First-principles data

According to HSE06, intrinsic part, bands filled at 300 K, L12 ZrIr3 (space group Pm-3m) has a HSE06 SHC of -159 ħ/e S/cm and a collinear spin Hall conductivity from HSE06 with spins parallel to the spin current of 0 ħ/e S/cm.